DFT results

crystal, symmetry, functional, result
Ga2Se3, C2/m, PET-MAD-S 1.6+D3(BJ) (machine-learned potential), unit-cell volume (20 atoms) 496.6 Å³
Fe9Al2Si, P-3m1, r²SCAN, volume of the unit cell 142.7 Å³; number of formula units Z 1; volume per atom 11.89 Å³
BiIrO4, P2_1/c, r²SCAN, unit-cell volume 303.1 Å³; number of atoms in the cell 24
Al5Ag, Pmma, r2SCAN+SOC, unit cell volume 196.7 Å³; number of formula units Z 2; volume per atom 16.39 Å³
Ir4Sb3AsTe4, P1, GGA-PBEsol, unit-cell volume (Z = 1) 256.0 Å³; volume per atom 21.33 Å³
ZnCr2Se4, Fd-3m, revPBE, unit cell volume 1219 Å³; number of formula units Z 8
Na8Fe3S8, C2, r²SCAN, cell volume 813.6 Å³; number of formula units Z 2
GeMoO5, Pmn2_1, GGA-PBEsol, volume of the conventional unit cell (Z = 2) 171.4 Å³
VMoB2, Amm2, r²SCAN, volume of the unit cell (8 atoms) 77.43 Å³
chalcopyrite AgTlSe2, I-42d, PET-MAD-S 1.6 (machine-learned potential), cell volume V (Z = 4) 464.9 Å³; volume per atom 29.05 Å³
GaAlS2Se, Cm, r2SCAN+D3(BJ), unit cell volume 225.2 Å³; number of atoms in the cell 10
In2GaS3, Immm, PET-MAD-S 1.6 (machine-learned potential), cell volume V 254.2 Å³; number of formula units Z 2; volume per atom 21.18 Å³
MgZr2ScRu2, P4/mmm, r²SCAN, conventional cell volume 112.4 Å³; number of atoms in the cell 6; volume per atom 18.74 Å³
Hf11Ge5O32, P-4, HSE, conventional cell volume 513.1 Å³; number of atoms in the cell 48; volume per atom 10.69 Å³
InGa2As3, Imm2, GFN1-xTB (tight binding), conventional cell volume (Z = 2) 292.9 Å³
WMo2, P-3m1, PET-MAD-S 1.6 (machine-learned potential), conventional cell volume (Z = 1) 47.68 Å³
Zn3GeTe5, P1, r2SCAN+rVV10, unit cell volume (9 atoms) 265.1 Å³
CdSnWO6, P4_2nm, GGA-PBEsol, conventional cell volume (Z = 2) 223.1 Å³
HfPt2SSe5, P3m1, r2SCAN+rVV10, volume of the conventional unit cell 200.1 Å³; number of formula units Z 1
ZrTaNb, I4mm, HSE, volume of the conventional unit cell 118.6 Å³; number of formula units Z 2
Rb3NaS2, P-4m2, GGA-PBEsol, unit cell volume 206.6 Å³; number of formula units Z 1; volume per atom 34.43 Å³
LiCuAl6, Fm-3m, r²SCAN, unit cell volume (32 atoms) 489.0 Å³
C15 LuAl2, -, WC, unit cell volume (24 atoms) 452.0 Å³
MgV8O20, P-1, r2SCAN+rVV10, cell volume V 358.7 Å³; number of formula units Z 1; volume per atom 12.37 Å³